{"formula": "ZrSe5", "sg": "Cmcm", "xc": "r2SCAN+SOC", "remark": "The undoped crystal's own electrons and holes change the coefficient by 10 μV/K or more up to 10¹⁸ per cm³ at 300 K, up to 10¹⁹ at 600 K and up to 10²⁰ at 900 K, and the second set's often at heavier doping and lower temperature too. Those values, of which some even have their sign reversed, hang on the gap, and on giving electrons and holes the same relaxation time. r2SCAN usually makes a gap too narrow. HSE06 gives these bands a gap of 0.19 eV", "undoped Seebeck coefficient (a, 300 K) [μV/K]": -67, "undoped Seebeck coefficient (a, 600 K) [μV/K]": -67, "undoped Seebeck coefficient (a, 900 K) [μV/K]": -64, "undoped Seebeck coefficient (b, 300 K) [μV/K]": 45, "undoped Seebeck coefficient (b, 600 K) [μV/K]": 60, "undoped Seebeck coefficient (b, 900 K) [μV/K]": 67}
{"formula": "ScIn2AlN4", "sg": "R-3m", "case": "neutral Al-on-In antisite, 32-atom cell, from the pure elements", "xc": "SevenNet-l3i5 (machine-learned potential)", "defect formation energy [eV]": -2.30}
{"formula": "NbGaSi", "sg": "Fdd2", "xc": "DFT-r2SCAN", "shear modulus [GPa]": 109, "Young's modulus [GPa]": 266}
{"formula": "LaS2", "sg": "Pnma", "xc": "DFT-r2SCAN", "nearest neighbours (S–S) [Å]": 2.10, "nearest neighbours (La–S) [Å]": 2.91}
{"formula": "C4H21NO6", "sg": "P21/m", "xc": "r2SCAN+rVV10", "elastic constant (C46) [GPa]": 0.0}
{"formula": "BaYFe2O5", "sg": "P4/mmm", "case": "(112) surface, ending in Fe over 2 O, from the bulk band edges", "xc": "r2SCAN+U", "surface ionization energy [eV]": 3.21}
{"formula": "C12H10Cl2N2O2", "sg": "P-1", "xc": "r2SCAN+rVV10", "electron density of states mass [m_e]": 8.0, "effective density of conduction states at 300 K [per cm³]": 5.6e+20, "distance to the next conduction band [eV]": 0.04, "hole mass [m_e]": 6.6, "hole density of states mass [m_e]": 7.1, "effective density of valence states at 300 K [per cm³]": 4.8e+20}
{"formula": "La3Au3Bi4", "sg": "I-43d", "xc": "r2SCAN+SOC", "remark": "The undoped crystal's own electrons and holes change the coefficient by 10 μV/K or more up to 10¹⁸ per cm³ at 300 K, up to 10²⁰ at 600 K and up to 10²⁰ at 900 K, and the second set's often at heavier doping and lower temperature too. Those values, of which some even have their sign reversed, hang on the gap, and on giving electrons and holes the same relaxation time. r2SCAN usually makes a gap too narrow. HSE06 gives these bands a gap of 0.49 eV", "undoped carriers of each sign (300 K) [per cm³]": 4.2e+16, "undoped carriers of each sign (600 K) [per cm³]": 4.8e+18, "undoped carriers of each sign (900 K) [per cm³]": 3.3e+19}
{"formula": "Ca4Bi2O", "sg": "I4/mmm", "xc": "HSE06 with spin-orbit coupling", "calculated band gap [eV]": 0.86}
{"formula": "Ti2Ru3As2", "sg": "R3m", "case": "S on the As site, 3a site at x = 0, y = 0, z = 0.74, growth conditions giving the lowest defect formation energy", "xc": "r2SCAN with HSE06 band edges", "formation energy with Fermi level at valence band top (charge +1) [eV]": 1.68, "formation energy with Fermi level at valence band top (charge -1) [eV]": 3.04}
{"formula": "IrPS", "sg": "P213", "xc": "DFT-r2SCAN", "powder d [pm/V]": 1.53, "largest d with pump and harmonic polarised alike [pm/V]": 2.09, "refractive index": 3.608, "Miller ratio [pm/V]": 0.001}
{"formula": "Mg8Pt4B", "sg": "Fd-3m", "xc": "DFT-r2SCAN", "mean linear thermal expansion (100 K) [ppm/K]": 6.3, "mean linear thermal expansion (200 K) [ppm/K]": 9.8, "mean linear thermal expansion (300 K) [ppm/K]": 11.0, "mean linear thermal expansion (400 K) [ppm/K]": 11.5, "mean linear thermal expansion (500 K) [ppm/K]": 11.8, "mean linear thermal expansion (700 K) [ppm/K]": 12.0}
{"formula": "M'-lutetium orthotantalate", "sg": "P2/c", "xc": "GW (G0W0 from r2SCAN)", "calculated least direct gap [eV]": 6.71, "quasiparticle weight at valence top": 0.78, "quasiparticle weight at conduction bottom": 0.82, "calculated band gap with spin-orbit coupling [eV]": 6.26, "calculated least direct gap with spin-orbit coupling [eV]": 6.57}
{"formula": "SrPt3ZnB", "sg": "P6/mmm", "xc": "DFT-r2SCAN", "energy of formation [eV per atom]": -0.81}
{"formula": "Ba2NiAs2", "sg": "C2/m", "xc": "r2SCAN+rVV10", "elastic constant (C46) [GPa]": 4.3}
{"formula": "wurtzite zinc telluride", "case": "Te-on-Zn antisite defect", "xc": "DD-RSH-CAM", "transition level above valence band (+2/+1) [eV]": 0.23, "transition level below conduction band (+2/+1) [eV]": 2.60, "transition level above valence band (+1/0) [eV]": 0.60, "transition level below conduction band (+1/0) [eV]": 2.24, "transition level above valence band (0/-1) [eV]": 1.66, "transition level below conduction band (0/-1) [eV]": 1.17}
{"formula": "Pd2RuO6", "sg": "P42/mnm", "xc": "DFT-r2SCAN", "resistivity times mean free path along worst axis [×10⁻¹⁶ Ω m²]": 38.2, "spin polarisation of current [%]": 61}
{"formula": "a-Ge–Sb–Se–S (10 at.% Ge, 25 at.% Sb, 55 at.% Se and 10 at.% S)", "xc": "r2SCAN+rVV10", "remark": "a learned potential made the glass; this method failed its lab check; its conductivities tend to be low", "Allen-Feldman thermal conductivity (100 K) [W/(m K)]": 0.138, "Allen-Feldman thermal conductivity (150 K) [W/(m K)]": 0.146, "Allen-Feldman thermal conductivity (200 K) [W/(m K)]": 0.150, "Allen-Feldman thermal conductivity (250 K) [W/(m K)]": 0.152, "Allen-Feldman thermal conductivity (400 K) [W/(m K)]": 0.154, "Allen-Feldman thermal conductivity (500 K) [W/(m K)]": 0.154}
{"formula": "Y3Zn4Si2", "sg": "C2/m", "xc": "DFT-r2SCAN", "permittivity at 633 nm (ε1)": -1.2, "permittivity at 633 nm (ε2)": 15}
{"formula": "Sr2CrSnO6", "sg": "C2/m", "xc": "r2SCAN+U", "density [g/cm³]": 6.00}
{"formula": "La2Pd3Ga4Si", "sg": "P-4m2", "xc": "DFT-r2SCAN", "mean Bader charge (La) [e]": 1.58, "mean Bader charge (Pd) [e]": -1.01, "mean Bader charge (Ga) [e]": 0.09, "mean Bader charge (Si) [e]": -0.48}
{"formula": "dysprosium orthoarsenate (DyAsO4)", "sg": "I41/amd", "xc": "DFT-PBEsol", "remark": "doubtful", "mean distance from As to its 4 nearest neighbours [Å]": 1.710}
{"formula": "Cs2PbCo3F12", "sg": "P-1", "xc": "r2SCAN+U", "volume [Å³ per atom]": 16.3}
{"formula": "Nb2Sn3S7Se3", "sg": "Cm", "case": "2D sheet, 2 layers thick", "xc": "DFT-r2SCAN", "surface ionization energy [eV]": 5.69}